Simulation summary

In$_3$Au$_4$Ag$_2$ [C2/m]; r²SCAN; spectral width of the hyperbolic regime 0.00 eV; interband ε$_2$ averaged over 800–2500 nm 49
SnCuPtNi [Pmmm]; r²SCAN; interband ε$_2$ at 0.5 eV 31; interband ε$_2$ at 0.75 eV 20; interband ε$_2$ at 1 eV 18; interband ε$_2$ at 1.25 eV 22; interband ε$_2$ at 1.5 eV 22; interband ε$_2$ at 2 eV 21
MnSr$_2$O$_2$Cl$_2$ [I4/mmm], ε_[001] = -0.8%, uniaxial; HSE06; net spin moment 0.71 μ_B/atom
Al$_2$MnNiO$_6$ [P$\bar{1}$]; r2SCAN+U; volumetric mass density 4.88 g/cm3
AlGaN$_2$ [R$\bar{3}$m], at a pressure of 12 GPa; r²SCAN; a-axis length 2.881 Å; c-axis length 14.12 Å; volumetric mass density 6.120 g/cm3; mean distance to the closest neighbouring atom 2.023 Å; shortest Al–neighbor distance in the first coordination shell 2.008 Å; longest Al–X distance (X = first-shell neighbor) 2.008 Å
SrGaAsO [P63mc], at 600 K; r²SCAN; lattice thermal conductivity κ$_L$ in the a direction 4.9 W/mK; b-axis lattice thermal conductivity 4.9 W/mK; lattice thermal conductivity κ$_l$ in the c direction 2.3 W/mK
LiSiAsSe [Pca2$_1$]; r2SCAN+rVV10; formation energy -0.67 eV/atom
Bi$_3$RbO$_4$Cl$_2$ [Amm2]; r²SCAN; O quadrupolar coupling constant C$_Q$ (absolute value) 4.79 MHz; max. NQR freq. (O) 1.43 MHz
Ag$_{0.25}$Cu$_{0.75}$InTe$_2$ [I$\bar{4}$2d], random solid solution; HSE06; calculated bandgap energy 1.00 eV
La$_3$Ga$_5$GeO$_{14}$ (lanthanum gallogermanate) [P321]; r²SCAN (remark: has imaginary modes); high-frequency dielectric constant 3.81; RI 1.95; optical birefringence 0.002; sub-bandgap reflectance 0.104; electronic polarizability volume 34.3 Å³ per formula unit; frequency of the highest polar LO mode 760 cm-1
Cd2OSe [I-42d], interstitial O; r2SCAN with HSE06 band edges; zero-phonon line for electron capture in charge state +1 0.54 eV; reorganization energy for electron capture by the q = +1 defect 0.47 eV; mean phonon energy ħω for electron capture at q = +1 45 meV; classical ΔE$_b$ for nonradiative electron capture at charge +1 0.00 eV
β-potassium carbonate, free holes; r2SCAN+SOC (remark: The holes are so heavy that they may hop rather than move in bands, which the calculation assumes); largest ratio of power factor to scattering time at 300 K 14 ×10¹⁰ W/(m K² s); largest ratio of power factor to scattering time at 600 K 15 ×10¹⁰ W/(m K² s); largest ratio of power factor to scattering time at 900 K 12 ×10¹⁰ W/(m K² s)
Ni$_3$Cs$_2$S$_4$ [P6$_3$/mmc], at 300 kelvin; r2SCAN+rVV10; 50% thermal conductivity accumulation frequency 45 cm-1; 90% thermal conductivity accumulation frequency 165 cm-1
SbAs$_2$P [Pm], at 600 kelvin; r2SCAN+rVV10; median speed of heat-carrying phonons along the lowest-κ direction 1.1 km s⁻¹; median lifetime of the phonons responsible for heat conduction along the hardest heat-flow direction 7.7 ps
UNa$_2$I$_6$ [R$\bar{3}$]; r2SCAN+rVV10; ab-plane effective electron mass 18 m₀
CuCeK$_2$Cl$_8$ [P$\bar{1}$]; r2SCAN+U+rVV10; net spin moment 0.00 μ_B/atom
CuPt$_2$Sr$_4$ [R$\bar{3}$m]; r²SCAN; λ at the reflectance dip 650 nm; reflectivity at the dip wavelength 39 %
AlInAuCa [C2/m]; r²SCAN; bulk modulus 70 GPa
NbTi$_5$C$_5$ [C2/m]; isotropic Eliashberg theory in r2SCAN; T$_c$ (iso. Eliashberg, r2SCAN, incl. any SOC correction) 0.0 K
Pd$_5$Te$_2$ [C2/m]; r²SCAN; formation energy -0.27 eV/atom
N$_2$O$_2$B$_3$F$_{11}$ [C2]; r2SCAN+rVV10; volumetric mass density 2.29 g/cm3; decomposition energy (negative if stable) -11 meV/atom; cohesion energy 4.67 eV/atom
Ga$_4$Mg$_4$Ba$_4$Na$_3$KSe$_{16}$ [I$\bar{4}$]; r²SCAN; high-frequency dielectric constant 5.00; lowest zone-center optical phonon frequency -12 cm-1; highest zone-centre phonon wavenumber with the longitudinal-optical (LO) correction 346 cm-1
Zr6CoIn2 [P-62m], Sc substituting for Zr (13-fold site), 1 in 18; optB88-vdW; mean density of states in a window of roughly ±0.4 eV centred on E$_F$ 1.153 states/eV per atom
C$_7$H$_8$BrNO$_2$S [P2$_1$/c]; r2SCAN+rVV10; energy above the convex hull 279 meV/atom; cohesion energy 4.61 eV/atom; volumetric mass density 1.93 g/cm3
Zr2TiBi [P4/mmm]; r²SCAN; calculated bandgap energy 0.00 eV
InGaZnO$_4$ (IGZO) [P2/m], pair made of substitutional Li on the Zn site and a H interstitial defect (Li$_{Zn}$–H$_{i}$), ordered alloy; r²SCAN; binding energy E$_b$ ((Li$_{Zn}$-H$_{i}$) (q = 0) formed from Li$_{Zn}$ (q = -1) + H$_{i}$ (q = +1), > 0 is attractive) 0.89 eV
Ga$_3$ZnNb$_{12}$ [Pmmm]; r²SCAN; interband ε$_2$ at 3 eV 22; interband ε$_2$ at 5 eV 10
EuBS3O12 [C2/c]; r²SCAN; electron effective mass m$_e$* at 2° from the (001) normal 17 m₀; electron effective mass along [010] 28 m₀
Sn$_7$Mn$_8$La$_{21}$C$_{12}$ [Fm$\bar{3}$m]; r²SCAN (remark: metallic, and in good metals electrons carry most of the heat); B/G 1.55; longitudinal sound velocity 4.31 km s⁻¹; transverse sound velocity 2.54 km s⁻¹; v$_m$ 2.82 km s⁻¹; Debye temperature 290 K; amorphous limit of the lattice thermal conductivity 0.63 W/mK
In$_4$Pt [P4/mmm]; r²SCAN; real part ε$_1$ of the complex permittivity for 633 nm light -8.7; imaginary relative permittivity (2nk) at 633 nm 18
Li2RaPbSe4 [I-42m]; r²SCAN; m$_e$* 0.44 m₀
anti-CdI2-type dititanium oxide [P$\bar{3}$m1], strained +4.5% in shear between [11$\bar{2}$0] and [1$\bar{1}$00]; PBEsol; mean density of states in a window of roughly ±0.2 eV centred on E$_F$ 0.360 states/eV per atom; mean Fermi velocity ⟨v$_F$⟩ 3.610 10⁵ m/s; E$_{strained}$ − E$_{unstrained}$ 9.808 meV/atom; tangential stress 5.893 GPa